Computed values

Task: estimate the r²SCAN result for monoclinic Na₂Li₂PdO₄ [C2/m].
Answer: electron density of states mass 3.8 m_e, effective density of conduction states at 300 K 1.9e+20 per cm³, distance to the next conduction band 0.91 eV, hole mass 2.6 m_e, hole density of states mass 4.6 m_e and effective density of valence states at 300 K 2.4e+20 per cm³

Q: What does r²SCAN+rVV10 give for orthorhombic Tl₂HgCl₃F [Immm]?
A: The electron density of states mass is 0.56 m_e, the effective density of conduction states at 300 K is 1.1e+19 per cm³, the distance to the next conduction band is 2.82 eV, the hole mass is 0.64 m_e, the hole density of states mass is 1.7 m_e and the effective density of valence states at 300 K is 5.5e+19 per cm³.

Task: estimate the r²SCAN result for NaSr3BiO6 [R-3c].
Answer: electron density of states mass 0.50 m_e, effective density of conduction states at 300 K 8.8e+18 per cm³, distance to the next conduction band 0.73 eV, hole mass 3.4 m_e, hole density of states mass 6.5 m_e and effective density of valence states at 300 K 4.2e+20 per cm³

Task: estimate the r²SCAN result for defect chalcopyrite ZnGa₂Se₄.
Answer: electron density of states mass 0.17 m_e, effective density of conduction states at 300 K 1.8e+18 per cm³, distance to the next conduction band 1.09 eV, hole mass 0.82 m_e, hole density of states mass 2.3 m_e and effective density of valence states at 300 K 9e+19 per cm³

Task: estimate the r²SCAN+rVV10 result for LiSr2PuSe4 [P2/m].
Answer: electron density of states mass 9.7 m_e, effective density of conduction states at 300 K 7.6e+20 per cm³, distance to the next conduction band of its spin 0.23 eV, hole mass 2.8 m_e, hole density of states mass 3.0 m_e and effective density of valence states at 300 K 1.3e+20 per cm³

Q: What does r²SCAN+rVV10 give for rhombohedral Cs₂K₂HgBi₂ [R3̄m]?
A: The electron density of states mass is 0.26 m_e, the effective density of conduction states at 300 K is 3.4e+18 per cm³, the distance to the next conduction band is 1.43 eV, the hole mass is 1.4 m_e, the hole density of states mass is 3.6 m_e and the effective density of valence states at 300 K is 1.7e+20 per cm³.

Task: estimate the r²SCAN result for monoclinic BaNb₃O₇N [Cm].
Answer: electron density of states mass 1.9 m_e, effective density of conduction states at 300 K 6.5e+19 per cm³, distance to the next conduction band 0.73 eV, hole mass 3.8 m_e, hole density of states mass 8.8 m_e and effective density of valence states at 300 K 6.5e+20 per cm³

Q: What does r²SCAN give for tetragonal Ba₂CdZnAs₂F₂ [P4̄m2]?
A: The electron density of states mass is 0.37 m_e, the effective density of conduction states at 300 K is 5.6e+18 per cm³, the distance to the next conduction band is 0.97 eV, the hole mass is 0.53 m_e, the hole density of states mass is 2.7 m_e and the effective density of valence states at 300 K is 1.1e+20 per cm³.

Q: What does r²SCAN+U give for triclinic MgMn₂Fe₂(PO₄)₄ [P1]?
A: The electron density of states mass is 4.6 m_e, the effective density of conduction states at 300 K is 2.5e+20 per cm³, the distance to the next conduction band of its spin is 0.67 eV, the hole density of states mass is 17 m_e, the effective density of valence states at 300 K is 1.8e+21 per cm³ and the distance to the next valence band of its spin is 0.29 eV.

Q: What does r²SCAN give for monoclinic Na₂BiInS₄ [P2/m]?
A: The electron density of states mass is 0.32 m_e, the effective density of conduction states at 300 K is 4.5e+18 per cm³, the distance to the next conduction band is 0.72 eV, the hole mass is 0.99 m_e, the hole density of states mass is 2.1 m_e and the effective density of valence states at 300 K is 7.7e+19 per cm³.

Q: What does r²SCAN give for orthorhombic CrN [Cmcm]?
A: The electron density of states mass is 6.1 m_e, the effective density of conduction states at 300 K is 3.8e+20 per cm³, the distance to the next conduction band of its spin is 0.00 eV, the hole mass is 2.7 m_e, the hole density of states mass is 5.7 m_e and the effective density of valence states at 300 K is 3.4e+20 per cm³.

Q: What does r²SCAN give for cubic perovskite PbTiO₃?
A: The electron density of states mass is 5.9 m_e, the effective density of conduction states at 300 K is 3.6e+20 per cm³, the distance to the next conduction band is 0.00 eV, the hole mass is 0.49 m_e, the hole density of states mass is 1.1 m_e and the effective density of valence states at 300 K is 3e+19 per cm³.

Q: What does r²SCAN+rVV10 give for cubic Cd₃BeSe₄ [P4̄3m]?
A: The electron density of states mass is 0.14 m_e, the effective density of conduction states at 300 K is 1.3e+18 per cm³, the distance to the next conduction band is 1.80 eV, the hole mass is 1.1 m_e, the hole density of states mass is 5.0 m_e and the effective density of valence states at 300 K is 2.8e+20 per cm³.

Task: estimate the r²SCAN result for Rb2Hf3OF12 [R-3m].
Answer: electron density of states mass 27 m_e, effective density of conduction states at 300 K 3.5e+21 per cm³, distance to the next conduction band 0.00 eV, hole mass 37 m_e, hole density of states mass 19 m_e and effective density of valence states at 300 K 2.1e+21 per cm³

Task: estimate the r²SCAN+U result for CrTiNbO6 [P42nm].
Answer: electron density of states mass 1.8 m_e, effective density of conduction states at 300 K 6e+19 per cm³, distance to the next conduction band of its spin 0.00 eV, hole mass 6.6 m_e, hole density of states mass 10 m_e and effective density of valence states at 300 K 8e+20 per cm³

Task: estimate the r²SCAN result for Ba2YVO6 [Fm-3m].
Answer: electron density of states mass 2.9 m_e, effective density of conduction states at 300 K 1.2e+20 per cm³, distance to the next conduction band 0.54 eV, hole mass 2.2 m_e, hole density of states mass 7.3 m_e and effective density of valence states at 300 K 4.9e+20 per cm³

Q: What does r²SCAN+rVV10 give for tetragonal AgXeF₉ [I4/m]?
A: The electron density of states mass is 20 m_e, the effective density of conduction states at 300 K is 2.3e+21 per cm³, the distance to the next conduction band is 0.00 eV, the hole mass is 4.7 m_e, the hole density of states mass is 5.4 m_e and the effective density of valence states at 300 K is 3.1e+20 per cm³.

Task: estimate the r²SCAN result for trigonal Sr₅Nb₄O₁₅ [P3̄c1].
Answer: electron density of states mass 1.8 m_e, effective density of conduction states at 300 K 6.1e+19 per cm³, distance to the next conduction band 0.00 eV, hole mass 6.6 m_e, hole density of states mass 14 m_e and effective density of valence states at 300 K 1.3e+21 per cm³

Task: estimate the r²SCAN result for trigonal Na₃H₂Cl [P3̄m1].
Answer: electron density of states mass 1.5 m_e, effective density of conduction states at 300 K 4.5e+19 per cm³, distance to the next conduction band 0.77 eV, hole mass 3.8 m_e, hole density of states mass 15 m_e and effective density of valence states at 300 K 1.4e+21 per cm³

Task: estimate the r²SCAN+rVV10 result for triclinic C₁₆H₂₀N₂O₂ [P1].
Answer: electron density of states mass 9.6 m_e, effective density of conduction states at 300 K 7.5e+20 per cm³, distance to the next conduction band 0.01 eV, hole mass 20 m_e, hole density of states mass 9.7 m_e and effective density of valence states at 300 K 7.5e+20 per cm³

Task: estimate the r²SCAN+rVV10 result for triclinic C₃₀H₄₀Br₂O₂S₂ [P1̄].
Answer: electron density of states mass 6.4 m_e, effective density of conduction states at 300 K 4e+20 per cm³, distance to the next conduction band 0.00 eV, hole mass 18 m_e, hole density of states mass 6.7 m_e and effective density of valence states at 300 K 4.4e+20 per cm³

Task: estimate the r²SCAN+rVV10 result for monoclinic RbNaPaS₃ [P2₁/m].
Answer: electron density of states mass 9.7 m_e, effective density of conduction states at 300 K 7.6e+20 per cm³, distance to the next conduction band of its spin 0.00 eV, distance to the conduction bottom of the other spin 0.26 eV, hole mass 17 m_e and hole density of states mass 13 m_e

Task: estimate the r²SCAN result for trigonal Cs₃Zn₂PaO₆ [P3̄m1].
Answer: electron density of states mass 1.9 m_e, effective density of conduction states at 300 K 6.5e+19 per cm³, distance to the next conduction band 0.75 eV, hole mass 2.0 m_e, hole density of states mass 3.4 m_e and effective density of valence states at 300 K 1.6e+20 per cm³

Q: What does r²SCAN+U give for Li2UBr6 [C2/m]?
A: The electron density of states mass is 8.1 m_e, the effective density of conduction states at 300 K is 5.8e+20 per cm³, the distance to the next conduction band of its spin is 0.00 eV, the distance to the conduction bottom of the other spin is 1.01 eV, the hole mass is 5.9 m_e and the hole density of states mass is 5.1 m_e.

Q: What does r²SCAN give for orthorhombic Rb₂YF₅ [Pnma]?
A: The electron density of states mass is 0.52 m_e, the effective density of conduction states at 300 K is 9.5e+18 per cm³, the distance to the next conduction band is 0.83 eV, the hole mass is 16 m_e, the hole density of states mass is 16 m_e and the effective density of valence states at 300 K is 1.6e+21 per cm³.

Task: estimate the r²SCAN result for trigonal Li₂PaF₆ [P3̄1m].
Answer: electron density of states mass 27 m_e, effective density of conduction states at 300 K 3.5e+21 per cm³, distance to the next conduction band of its spin 0.00 eV, distance to the conduction bottom of the other spin 0.06 eV, hole density of states mass 18 m_e and effective density of valence states at 300 K 2e+21 per cm³

Q: What does r²SCAN+U give for Tl3Cd2MnF9 [P-3m1]?
A: The electron density of states mass is 1.3 m_e, the effective density of conduction states at 300 K is 3.6e+19 per cm³, the distance to the next conduction band of its spin is 0.43 eV, the hole mass is 2.8 m_e, the hole density of states mass is 4.3 m_e and the effective density of valence states at 300 K is 2.2e+20 per cm³.

Q: What does r²SCAN+rVV10 give for BaSrCdAsP [Cmc21]?
A: The electron density of states mass is 0.21 m_e, the effective density of conduction states at 300 K is 2.4e+18 per cm³, the distance to the next conduction band is 0.42 eV, the hole mass is 0.46 m_e, the hole density of states mass is 0.55 m_e and the effective density of valence states at 300 K is 1e+19 per cm³.

Q: What does r²SCAN+rVV10 give for triclinic Rb₂AgPSe₄ [P1̄]?
A: The electron density of states mass is 0.55 m_e, the effective density of conduction states at 300 K is 1e+19 per cm³, the distance to the next conduction band is 0.28 eV, the hole mass is 1.6 m_e, the hole density of states mass is 2.5 m_e and the effective density of valence states at 300 K is 1e+20 per cm³.

Task: estimate the r²SCAN result for davanite (K₂TiSi₆O₁₅).
Answer: electron density of states mass 17 m_e, effective density of conduction states at 300 K 1.8e+21 per cm³, distance to the next conduction band 0.04 eV, hole mass 5.1 m_e, hole density of states mass 6.8 m_e and effective density of valence states at 300 K 4.4e+20 per cm³

Q: What does r²SCAN give for triclinic K₄PaO₅ [P1̄]?
A: The electron density of states mass is 9.0 m_e, the effective density of conduction states at 300 K is 6.8e+20 per cm³, the distance to the next conduction band of its spin is 0.01 eV, the distance to the conduction bottom of the other spin is 3.63 eV, the hole mass is 22 m_e and the hole density of states mass is 7.2 m_e.

Q: What does r²SCAN+U give for monoclinic MgCoCm₂O₆ [P2₁/c]?
A: The electron density of states mass is 7.7 m_e, the effective density of conduction states at 300 K is 5.4e+20 per cm³, the distance to the next conduction band of its spin is 0.18 eV, the hole mass is 7.8 m_e, the hole density of states mass is 9.4 m_e and the effective density of valence states at 300 K is 7.3e+20 per cm³.